Computed values

## bismuth selenide (space group No. 164)
rev-vdW-DF2 results
lowest ω_opt(Γ) (< 0 if imaginary): 41.94 cm-1